DFT results

a hydrogen-like model (on r²SCAN's band mass) gives an indium-for-tin substitution (In_Sn) in BeSnAsP in Cc (remark: a hydrogen-like estimate) an acceptor CTL w.r.t. VBM of 0.03 eV and a depth of the defect's deepest level from the nearer band edge of 0.03 eV.